{"compound": "(100) LaCuCoP2 surface", "space_group": "I-4m2", "system": "5.9 Å film", "method": "PBEsol+DMFT", "highest long-lived on-site d-electron moment in the paramagnetic (PM) phase [μB]": 0.446, "largest instantaneous d-electron local moment [μB]": 1.455, "QP mass enhancement": 1.232}